First-principles data

According to r2SCAN meta-GGA, ordered Sc3In0.5Al0.5 (P4/mmm, tetragonal) has a quadrupole coupling size (Al) of 0.765 MHz and a highest NQR line (Al) of 0.229 MHz.
According to r²SCAN+U+rVV10, CuZn(OH)3Cl (P2_1/m, monoclinic) has a quadrupole coupling size (Zn) of 15.5 MHz, a highest NQR line (Zn) of 4.49 MHz, a field gradient Vzz (Cl) of 4.16 ×10²¹ V/m², a field gradient's asymmetry (Cl) of 0.54, a quadrupole coupling size (Cl) of 8.22 MHz and a highest NQR line (Cl) of 4.31 MHz.
According to r²SCAN+U+rVV10, RbLiMnCl4 (P21/m) has a quadrupole coupling size (Li) of 0.042 MHz, a highest NQR line (Li) of 0.023 MHz, a field gradient Vzz (Mn) of -5.35 ×10²¹ V/m², a field gradient's asymmetry (Mn) of 0.18, a quadrupole coupling size (Mn) of 42.7 MHz and a highest NQR line (Mn) of 12.7 MHz.
According to r²SCAN+U, Sr2LaNpO6 (P2_1/c, monoclinic) has a quadrupole coupling size (La) of 34.6 MHz and a highest NQR line (La) of 6.90 MHz.
At the r²SCAN+rVV10 level, Rb2EuMgBi2 (P-4m2) shows a quadrupole coupling size (Eu) of 48.3 MHz, a highest NQR line (Eu) of 14.5 MHz, a field gradient Vzz (Mg) of 0.75 ×10²¹ V/m², a field gradient's asymmetry (Mg) of 0.00, a quadrupole coupling size (Mg) of 3.62 MHz and a highest NQR line (Mg) of 1.09 MHz.
According to r2SCAN meta-GGA, Sr2Pd4BiAs3 (P-4m2, tetragonal) has a quadrupole coupling size (Bi) of 571 MHz and a highest NQR line (Bi) of 95.2 MHz.
According to r2SCAN meta-GGA, Ba2SrBiO6 (P2_1/c, monoclinic) has a quadrupole coupling size (Sr) of 13.9 MHz, a highest NQR line (Sr) of 2.22 MHz, a field gradient Vzz (Bi) of -5.65 ×10²¹ V/m², a field gradient's asymmetry (Bi) of 0.60, a quadrupole coupling size (Bi) of 57.6 MHz and a highest NQR line (Bi) of 9.32 MHz.
At the r2SCAN meta-GGA level, SrScGa2Al2 (P-3m1) shows a quadrupole coupling size (Ga) of 20.4 MHz, a highest NQR line (Ga) of 10.2 MHz, a field gradient Vzz (Al) of 2.19 ×10²¹ V/m², a field gradient's asymmetry (Al) of 0.00, a quadrupole coupling size (Al) of 7.78 MHz and a highest NQR line (Al) of 2.33 MHz.
According to r2SCAN meta-GGA, CaCo2Ga5 (Immm, orthorhombic) has a quadrupole coupling size (Co) of 8.15 MHz and a highest NQR line (Co) of 1.66 MHz.
According to r²SCAN+rVV10, BaRuAs (P4/nmm) has a quadrupole coupling size (Ru) of 36.8 MHz, a highest NQR line (Ru) of 11.0 MHz, a field gradient Vzz (As) of -2.24 ×10²¹ V/m², a field gradient's asymmetry (As) of 0.00, a quadrupole coupling size (As) of 16.8 MHz and a highest NQR line (As) of 8.42 MHz.
At the r²SCAN+U level, Cs2Mn(SO4)2·6H2O (P21/c) shows a quadrupole coupling size (Mn) of 19.3 MHz, a highest NQR line (Mn) of 5.37 MHz, a field gradient Vzz (S) of -0.66 ×10²¹ V/m², a field gradient's asymmetry (S) of 0.85, a quadrupole coupling size (S) of 1.10 MHz and a highest NQR line (S) of 0.614 MHz.
At the r²SCAN+rVV10 level, ReBrCl6 (C2/c, monoclinic) shows a quadrupole coupling size (Br) of 961 MHz and a highest NQR line (Br) of 481 MHz.
At the r²SCAN+rVV10 level, C8H12ClCu (P-1) shows a quadrupole coupling size (Cl) of 17.1 MHz and a highest NQR line (Cl) of 8.59 MHz.
According to r2SCAN meta-GGA, RbLiY2O4 (Cmcm, orthorhombic) has a quadrupole coupling size (Li) of 0.137 MHz, a highest NQR line (Li) of 0.071 MHz, a field gradient Vzz (Y) of 4.27 ×10²¹ V/m² and a field gradient's asymmetry (Y) of 0.07.
According to r2SCAN meta-GGA, ordered Zr1.5Ti0.5Zn (P4/mmm, tetragonal) has a quadrupole coupling size (Zn) of 3.83 MHz and a highest NQR line (Zn) of 1.15 MHz.
According to r2SCAN meta-GGA, LiZnInF6 (P4_2nm, tetragonal) has a quadrupole coupling size (Zn) of 5.83 MHz, a highest NQR line (Zn) of 1.74 MHz, a field gradient Vzz (In) of 4.81 ×10²¹ V/m², a field gradient's asymmetry (In) of 0.73, a quadrupole coupling size (In) of 89.9 MHz and a highest NQR line (In) of 14.3 MHz.
According to r2SCAN meta-GGA, BaPdAl9 (P6_3/mmc, hexagonal) has a quadrupole coupling size (Pd) of 7.39 MHz and a highest NQR line (Pd) of 2.22 MHz.
At the r2SCAN meta-GGA level, Ca2Ga2SiO6(OH)2 (I-42m, tetragonal) shows a quadrupole coupling size (Ga) of 15.4 MHz, a highest NQR line (Ga) of 8.32 MHz, a field gradient Vzz (H) of 4.58 ×10²¹ V/m², a field gradient's asymmetry (H) of 0.00, a quadrupole coupling size (H) of 0.316 MHz and a highest NQR line (H) of 0.237 MHz.
At the r2SCAN meta-GGA level, Zr5CuGe3 (P63/mcm) shows a quadrupole coupling size (Ge) of 23.7 MHz and a highest NQR line (Ge) of 3.78 MHz.
According to r2SCAN meta-GGA, CsOsTaO6 (Imma, orthorhombic) has a quadrupole coupling size (Ta) of 1033 MHz and a highest NQR line (Ta) of 208 MHz.
According to r2SCAN meta-GGA, Ca2VN3 (Cmc2_1, orthorhombic) has a quadrupole coupling size (V) of 5.65 MHz and a highest NQR line (V) of 1.10 MHz.
According to r2SCAN meta-GGA, MgZrRh4Zn2 (P4/mmm, tetragonal) has a quadrupole coupling size (Zr) of 0.189 MHz, a highest NQR line (Zr) of 0.057 MHz, a field gradient Vzz (Rh) of -2.55 ×10²¹ V/m² and a field gradient's asymmetry (Rh) of 0.67.
According to r2SCAN meta-GGA, Ti8Ge2Sb (C2/m) has a quadrupole coupling size (Sb) of 94.6 MHz and a highest NQR line (Sb) of 28.0 MHz.
At the r2SCAN meta-GGA level, CrNi14Ga (P4/mmm, tetragonal) shows a quadrupole coupling size (Ga) of 0.378 MHz and a highest NQR line (Ga) of 0.189 MHz.
According to r2SCAN meta-GGA, CaYPdZn (Amm2, orthorhombic) has a quadrupole coupling size (Zn) of 13.7 MHz and a highest NQR line (Zn) of 3.74 MHz.
At the r2SCAN meta-GGA level, Cu2ZnAlSe4 (I-42m) shows a quadrupole coupling size (Zn) of 1.46 MHz, a highest NQR line (Zn) of 0.437 MHz, a field gradient Vzz (Al) of -0.13 ×10²¹ V/m², a field gradient's asymmetry (Al) of 0.00, a quadrupole coupling size (Al) of 0.478 MHz and a highest NQR line (Al) of 0.143 MHz.
At the r²SCAN+rVV10 level, CsNa2LaCl6 (R3, rhombohedral) shows a quadrupole coupling size (La) of 6.88 MHz and a highest NQR line (La) of 1.47 MHz.
At the r²SCAN+rVV10 level, Ba2GaAsTe5 (Pnma, orthorhombic) shows a quadrupole coupling size (Ga) of 11.9 MHz, a highest NQR line (Ga) of 6.53 MHz, a field gradient Vzz (As) of -9.93 ×10²¹ V/m², a field gradient's asymmetry (As) of 0.50, a quadrupole coupling size (As) of 74.7 MHz and a highest NQR line (As) of 38.9 MHz.
At the r2SCAN meta-GGA level, NiPt3Zn2 (P4/mmm, tetragonal) shows a quadrupole coupling size (Zn) of 0.240 MHz and a highest NQR line (Zn) of 0.072 MHz.
At the r2SCAN meta-GGA level, Ti3Co2Zn3 (P-62m, hexagonal) shows a quadrupole coupling size (Co) of 46.2 MHz, a highest NQR line (Co) of 9.91 MHz, a field gradient Vzz (Zn) of -4.97 ×10²¹ V/m², a field gradient's asymmetry (Zn) of 0.83, a quadrupole coupling size (Zn) of 14.7 MHz and a highest NQR line (Zn) of 3.99 MHz.
At the r2SCAN meta-GGA level, MgZrP (P4/nmm, tetragonal) shows a quadrupole coupling size (Zr) of 2.25 MHz, a highest NQR line (Zr) of 0.676 MHz, a field gradient Vzz (P) of -2.58 ×10²¹ V/m² and a field gradient's asymmetry (P) of 0.00.
At the r2SCAN meta-GGA level, ScMoC2 (R-3m, rhombohedral) shows a quadrupole coupling size (Mo) of 4.66 MHz, a highest NQR line (Mo) of 1.40 MHz, a field gradient Vzz (C) of -0.70 ×10²¹ V/m² and a field gradient's asymmetry (C) of 0.00.